First-principles data

1. inverse perovskite InLu3N: DFT (r2SCAN) average Bader charge of Lu 1.42 e, average Bader charge of In -2.21 e, average Bader charge of N -2.06 e
2. CaGeP2O8 [C2/c, monoclinic], negative charge carriers (e⁻): r²SCAN + SOC peak τ-scaled power factor σS²/τ at 300 K under the constraint abs(S) ≥ 100 μV K⁻¹ 3.5 ×10¹⁰ W/(m K² s), peak τ-scaled power factor σS²/τ at 600 K under the constraint abs(S) ≥ 100 μV K⁻¹ 17 ×10¹⁰ W/(m K² s)
3. cubic AlSb (110) on tetragonal CuGaTe2 (110): r²SCAN+rVV10 valence band discontinuity ΔE_v (positive if higher in AlSb) -0.15 eV
4. trigonal BaMg2P2 (10-11)/rhombohedral Sr3P2O8 (01-15) interface: r²SCAN+rVV10 work of separation (WoS) 0.72 J/m^2, shortest interatomic distance across the interface 1.97 angstrom, interfacial dipole -0.04 eV
5. Zn4P6ON12 [I-43m], O on N's site: r²SCAN with HSE06 band edges unpaired electron count at charge +1 0.00, unpaired electron count at charge 0 1, unpaired electron count at charge -1 0.00
6. CuPSe [Pnma, orthorhombic]: MACE-MPA-0 (machine-learned potential) lowest zone-centre optic mode frequency (negative when imaginary) 34.77 cm-1
7. W3Rh3Pt2 [Pmmm]: DFT (r2SCAN) nearest-neighbour Rh–Pt distance 2.71 angstrom, minimum W–W interatomic distance 2.71 angstrom, nearest-neighbour W–Rh distance 2.72 angstrom
8. GaAl3P4 [Amm2, orthorhombic]: hybrid DFT (HSE06) computed E_g 2.01 eV